Q: What does DFT (r2SCAN) give for IrAsS (Pca21)?
A: The refractive indices for light polarised (along a) is 3.698, the refractive indices for light polarised (along b) is 3.686 and the refractive indices for light polarised (along c) is 3.711.

Task: estimate the r²SCAN and r²SCAN+rVV10 result for Al<sub>2</sub>BiP (I-42d, #122).
Answer: refractive indices for light polarised (across c) 3.258 and refractive indices for light polarised (along c) 3.261